According to r2SCAN, Ti6Mn9BeGa2 (space group C2) (remark: the magnetic order is undecided) has a largest atom-resolved magnetic moment of 3.12 μ_B, a volume magnetization μ0M of 0.36 T and an absolute value of the spin polarization at EF of 2 %.
According to r2SCAN+rVV10 with HSE06 band edges, tetragonal CuGaTe2(103)/chalcopyrite CuAlTe2(103), fit 2 (remark: not checked against measurements) has a ΔEv (film relative to the substrate) of 0.29 eV and a ΔEc (film relative to the substrate) of -0.62 eV.
At the SOGGA level, a (001)-oriented film of MgTaGe (about 14 Å thick, orientation given in the ordered crystal's axes, with cadmium in place of the outermost magnesium) shows a vacuum work function of 4.39 eV.
At the PBEsol level, La4PAsSb2 (space group No. 10) (-1% [001] uniaxial strain) shows a cell volume per atom of 30.3 Å³ per atom.
According to r2SCAN+rVV10, Tl2NpI2Cl4 (space group C2/m) has an electron density-of-states effective mass of 4.3 m₀, a 300 K effective density of conduction-band states NC of 2.3e+20 per cm³, an energy of the next same-spin conduction band above the lowest conduction band of 0.00 eV, an exchange splitting between the conduction band minima of the two spin channels of 0.79 eV, a valence-band hole effective mass of 4.0 m₀ and a hole density-of-states effective mass of 4.5 m₀.
At the r2SCAN level, MgZrSb (space group No. 129) shows a density of states at the Fermi level of 0.24 per eV per atom.
At the r2SCAN with HSE06 band edges level, a substitutional zirconium impurity at the dysprosium site in double perovskite Ba2DySbO6 (in the growth regime where the defect forms most readily) shows an E_form at the VBM (q = +1) of -3.11 eV and an E_form at the VBM (q = -1) of 6.07 eV.
At the r2SCAN with HSE06 band edges level, hydrogen in an interstitial position in beta-iron disilicide shows a (0/+1) CTL above the VBM of 1.50 eV and a (0/+1) CTL below the CBM of 0.09 eV.
At the r2SCAN shifted to the HSE06 gap level, Cs3NaIrO4 (space group No. 15) shows a computed absorption edge offset above Eg of 0.04 eV, a direct-transition absorption onset at α = 10 × 10⁴ cm⁻¹ of 4.01 eV, a direct absorption coefficient at 589 nm of 0.00 per μm and an ideal solar cell efficiency η (thickness L = 0.5 μm, direct absorption) of 6.5 %.
At the r2SCAN+rVV10 level, CsNb2S4 (space group No. 58) shows a shear modulus G of 28 GPa and an elastic modulus (E) of 73 GPa.
According to r2SCAN, FeCo2Ni2 (space group No. 139) has a shear modulus G of 102 GPa and an elastic modulus (E) of 262 GPa.
At the r2SCAN with HSE06 band edges level, a substitutional aluminum impurity at the titanium site in CaSc2TiO6 (space group No. 146) (in the growth regime where the defect forms most readily) (remark: further charges may be stable) shows an E_form at the VBM (q = +1) of 1.24 eV, an E_form at the VBM (q = 0) of 1.56 eV and an E_form at the VBM (q = -1) of 2.72 eV.
According to r2SCAN, Ni3IrSi2 (space group No. 26) has a ρλ figure of merit along the worst transport axis of 46.3 ×10⁻¹⁶ Ω m².
According to r2SCAN, Hf6Os7Al16 (space group No. 225) has a compression modulus of 176 GPa.
At the HSE06 + SOC level, Ge3TeSe2 (space group No. 156) shows an intrinsic Saa(300 K) of 228 uV/K, an intrinsic Saa(600 K) of 67 uV/K, a Seebeck coefficient Sc of the undoped material at 300 K of -884 uV/K, a Seebeck coefficient Sc of the undoped material at 600 K of -480 uV/K and a Seebeck coefficient Sc of the undoped material at 900 K of -308 uV/K.
According to BEEF-vdW, Mo4STe7 (space group No. 156) (remark: doubtful: so small a gap may close between the k-points) has a computed band gap of 0.08 eV.
According to r2SCAN+rVV10, In3AsTe3 (space group No. 8) has a vibrational free energy at 50 K of 20 meV/atom, a vibrational free energy at 100 K of 12 meV/atom, a vibrational free energy at 200 K of -18 meV/atom, a vibrational free energy at 298 K of -59 meV/atom, a vibrational free energy at 600 K of -229 meV/atom and a vibrational free energy at 1000 K of -515 meV/atom.
At the HSE06 with spin-orbit coupling where it matters, averaged at 300 K, over all directions level, Ag2MgTe2 (space group No. 43) (carriers: both) shows a HSE06 mean hole effective mass mh* of 0.47 m₀.
At the r2SCAN+rVV10 level, Ba2Zn2As3 (space group No. 12) (remark: may be too low, without LO-TO splitting) shows an ω_max of 238 1/cm.
According to r2SCAN shifted to the HSE06 gap, Ba2Ge (space group Fm-3m) has a direct absorption coefficient at 589 nm of 42 per μm and an ideal solar cell efficiency η (thickness L = 0.5 μm, direct absorption) of 7.3 %.
According to r2SCAN+U, Ra4CoRe2O12 (space group No. 166) has a formation energy relative to the convex hull of 0.0 meV/atom, a density ρ of 9.14 g/cm3 and a formation energy per atom including spin-orbit coupling of -2.480 eV per atom.
According to r2SCAN + SOC, electrons in the conduction band of K2PbBe2F8 (space group No. 166) has a S (600 K, doping 1e+18 cm⁻³) of -772 uV/K, a S (600 K, doping 1e+19 cm⁻³) of -573 uV/K, a S (600 K, doping 1e+20 cm⁻³) of -375 uV/K and a S (600 K, doping 1e+21 cm⁻³) of -174 uV/K.
At the r2SCAN with HSE06 band edges level, a substitutional fluorine impurity at the oxygen site in Ge3O4 (space group No. 135) (at (0.33, 0.83, 0.25), Wyckoff 8g, synthesis conditions most conducive to this defect) shows an energy of defect formation with the Fermi level at the gap centre of 0.96 eV.
At the r2SCAN level, NaLi2AsO4 (space group No. 31) shows a formation energy relative to the convex hull of 0.0 meV/atom, an atomization energy per atom of 4.33 eV per atom and a density ρ of 3.21 g/cm3.
At the r2SCAN level, SrMnAuP (space group No. 129) shows a partial DOS of Sr 4d states at EF per eV and Sr atom of 0.39, a partial DOS of Mn 3d states at EF per eV and Mn atom of 0.61, a partial DOS of Au 5d states at EF per eV and Au atom of 0.052 and a partial DOS of P 3p states at EF per eV and P atom of 0.054.
At the r2SCAN level, barium metasilicate (space group No. 2) shows a phonon thermal conductivity κph in the direction where it is highest, from the Boltzmann equation with r2SCAN at 300 K of 1.50 W m⁻¹ K⁻¹.
At the r2SCAN+rVV10 level, FrCmTe4 (space group No. 125) shows a computed smallest valence-to-conduction band separation at the same k-point of 0.73 eV and a computed band gap with SOC of 0.46 eV.
At the r2SCAN level, AlBP2 (space group No. 156) (+1.5% [1-100] uniaxial strain) (remark: without LO-TO splitting) shows an ω_max(Γ) of 700 1/cm.
At the r2SCAN level, the (01-18) surface plane of Hf2Zr2CN3 (space group No. 166) shows a vacuum work function of 2.37 eV.
At the PBEsol level, Mg2Cd2ZnSe5 (space group No. 1) (in the Mg2Cd2ZnS5 lattice) shows a computed band gap of 1.75 eV.
At the r2SCAN+rVV10 level, tetragonal BiOI(001) on spinel ZnRh2O4(100) shows a smallest cross-interface atomic separation of 2.64 Å.
At the r2SCAN with HSE06 band edges level, Mg2Y on Si(001) (remark: this method failed its lab check) shows an Ec − EF at the interface of 0.17 eV and an EF − Ev at the interface of 0.95 eV.